Computed values

At the HSE level, Be substituting for Ge or Si at the Si/Si₀.₇₅Ge₀.₂₅(001) interface (incorporated dose: 1.66x10^14 at/cm2) (remark: the alloy is an ordered stand-in) shows a segregation energy E_seg from the Si₀.₇₅Ge₀.₂₅ interior of 0.00 eV, an E(impurity at interface) − E(impurity in bulk Si) of -0.31 eV and a partitioning energy (bulk Si minus bulk Si₀.₇₅Ge₀.₂₅) of 0.32 eV.
According to r2SCAN+rVV10, Sn₃S₅ in Cmcm, No. 63 has a net magnetization of 0.00 μB per atom.
According to BLYP+D3, Se₂S in C2, No. 5 has a B0 of 18 GPa.
At the r2SCAN with HSE06 band edges level, the ZrO₂–largely disordered LuRe interface, with 7 O/nm² at the interface (remark: a learned potential made the glass; doubtful) shows a φBp of 4.457 eV.
At the r²SCAN level, BaN2 in C2/c shows an energy above hull (E_hull) of 0.0 meV per atom, a cohesive energy Ec of 4.55 eV/atom and a density ρ of 4.93 g/cc.
At the r2SCAN+rVV10 level, TaCo₂Al₅ (100) in I4/mmm, No. 139 (thickness t = 5.8 Å) shows a computed energy gap of 0.00 eV.
At the r2SCAN with spin–orbit coupling level, holes in MgGaAlS4 in I-4 shows a S (300 K, doping 1e+18 cm⁻³) of 794 μV K⁻¹, a S (300 K, doping 1e+19 cm⁻³) of 596 μV K⁻¹, a S (300 K, doping 1e+20 cm⁻³) of 398 μV K⁻¹ and a S (300 K, doping 1e+21 cm⁻³) of 203 μV K⁻¹.
At the PBEsol+DMFT level, TaW₅Mo₂ in I4/mmm, No. 139 shows a maximum PM-phase persistent d-shell moment of 0.000 μ_B, a maximum instantaneous local moment of a d shell of 1.718 μ_B and a quasiparticle mass enhancement of 1.022.
At the MACE-MPA-0 (machine-learned potential) level, Ca₃In₂O₆ in I4/mmm, No. 139 shows an average volume per atom of 15.2 Å^3/atom.
According to vdW-DF3-opt2, Zr₃Al in Pm3̄m, No. 221 has a B0 of 104 GPa.
According to r2SCAN+U, Ta₂VO₆ in C2/m, No. 12 (evaluated at temperature T = 600 K) has a cubic force at classical thermal amplitudes (% of harmonic) of 21, a four-phonon percentage of the total scattering rate of heat-carrying phonons of 13 and a coherence contribution to lattice thermal conductivity in percent of 17.
At the r2SCAN+rVV10 level, La₂ZnSb₄ in P4̄m2, No. 115 shows a plasma energy of 4.43 eV, a root-mean-square Fermi velocity of 7.67 ×10⁵ m/s, a resistivity–mean free path product (ρλ) of 23.0 ×10⁻¹⁶ Ω m², an ωp,min of 1.76 eV, a maximum Drude plasma frequency of 5.28 eV and a best-axis ρλ of 17.4 ×10⁻¹⁶ Ω m².
At the r2SCAN+rVV10 level, NaPbCu2Cl6 in P1 shows a saturation magnetization of 0.053 T and a spin polarization P at the Fermi energy of -100 %.
At the r²SCAN level, Hf₂ZrPtAu₂Al₃ (011) in Amm2, No. 38 (terminated by Zr over Au) shows a workfunction of 3.49 eV.
At the r2SCAN+rVV10 level, Cs₃NaPt₂(CN)₈·3H₂O in C2/c, No. 15 shows an electron effective mass along the b axis of 0.28 m₀, an electron effective mass along [101̄] of 4.1 m₀ and an effective mass of electrons at an angle of 4° to [101] of 9.6 m₀.
According to r²SCAN, RbLi₂YCl₆ in R3̄, No. 148 has a lowest zone-center optical phonon frequency (negative if imaginary) of 48.48 cm^-1, an average electronic part of the relative permittivity of 2.402, a n∞ (orientational average) of 1.550 and a linear birefringence (e-ray index minus o-ray index) of -0.086.